Task: estimate the a constant relaxation time in r2SCAN with spin-orbit coupling result for Cu₂SiTe₄Zn (space group I4̄) (temperature: 600).
Answer: S (undoped, T = 600 K) -88 μV/K